{"compound": "La2Y3Au2", "space_group": "C2/m", "method": "r²SCAN", "elastic shear modulus [GPa]": 21.0, "modulus of elasticity in tension [GPa]": 55.3, "Poisson's ratio": 0.32, "density ρ [g/cm³]": 7.47, "K [GPa]": 50.5, "elastic anisotropy index Aᵁ": 0.12}
{"compound": "Be2SiSe4", "space_group": "I-4", "method": "r2SCAN+rVV10", "elastic shear modulus [GPa]": 44, "modulus of elasticity in tension [GPa]": 106}
{"compound": "Zr2InC", "space_group": "R-3m", "method": "r²SCAN", "elastic shear modulus [GPa]": 83, "modulus of elasticity in tension [GPa]": 203}
{"compound": "Zn3Te2Se", "space_group": "Cc", "method": "r2SCAN+rVV10", "elastic shear modulus [GPa]": 26.6, "modulus of elasticity in tension [GPa]": 69.0, "Poisson's ratio": 0.30, "density ρ [g/cm³]": 5.62, "K [GPa]": 56.6, "elastic anisotropy index Aᵁ": 0.75}
{"compound": "CuBe2", "space_group": "Fd-3m", "method": "r²SCAN", "elastic shear modulus [GPa]": 141, "modulus of elasticity in tension [GPa]": 320, "Poisson's ratio": 0.13, "density ρ [g/cm³]": 5.11, "K [GPa]": 146, "elastic anisotropy index Aᵁ": 0.01}
{"compound": "CoFe(PO4)2", "space_group": "P21/m", "method": "r2SCAN+U", "elastic shear modulus [GPa]": 54.6, "modulus of elasticity in tension [GPa]": 126, "Poisson's ratio": 0.16, "density ρ [g/cm³]": 3.72, "K [GPa]": 60.0, "elastic anisotropy index Aᵁ": 0.29}
{"compound": "CsLi2Br3", "space_group": "Immm", "method": "r2SCAN+rVV10", "elastic shear modulus [GPa]": 9.5, "modulus of elasticity in tension [GPa]": 24.9, "Poisson's ratio": 0.30, "density ρ [g/cm³]": 3.78, "K [GPa]": 20.8, "elastic anisotropy index Aᵁ": 2.5}
{"compound": "Y4Ag3Ga", "space_group": "R-3m", "method": "r²SCAN", "elastic shear modulus [GPa]": 28.8, "modulus of elasticity in tension [GPa]": 76.3, "Poisson's ratio": 0.32, "density ρ [g/cm³]": 6.58, "K [GPa]": 72.1, "elastic anisotropy index Aᵁ": 0.45}
{"compound": "orthorhombic Cu8SiS6", "method": "r²SCAN", "elastic shear modulus [GPa]": 28.7, "modulus of elasticity in tension [GPa]": 76.8, "Poisson's ratio": 0.34, "density ρ [g/cm³]": 5.24, "K [GPa]": 79.6, "elastic anisotropy index Aᵁ": 0.22, "observed": "density = 5.2 g/cm³ (theoretical density from X-ray cell)"}
{"compound": "Ba2LuCu3O6", "space_group": "P4/mmm", "method": "r²SCAN", "elastic shear modulus [GPa]": 48.0, "modulus of elasticity in tension [GPa]": 125, "Poisson's ratio": 0.30, "density ρ [g/cm³]": 7.02, "K [GPa]": 96.8, "elastic anisotropy index Aᵁ": 1.7}
{"compound": "WMo3S8", "space_group": "P-6m2", "method": "r2SCAN+rVV10", "elastic shear modulus [GPa]": 40.4, "modulus of elasticity in tension [GPa]": 98.6, "Poisson's ratio": 0.22, "density ρ [g/cm³]": 5.57, "K [GPa]": 40.5, "elastic anisotropy index Aᵁ": 5.7}
{"compound": "Ti2SiC", "space_group": "P63/mmc", "method": "PBEsol", "elastic shear modulus [GPa]": 130, "modulus of elasticity in tension [GPa]": 313}